Computed values

r²SCAN+rVV10 run on KInTe2 [I4/mcm] finished: unit cell volume = 542.6 Å³, number of formula units Z = 4
PET-OMat-S (machine-learned potential) run on HfRhCoGa [F-43m] finished: unit cell volume (Z = 4) = 236.6 Å³, volume per atom = 14.79 Å³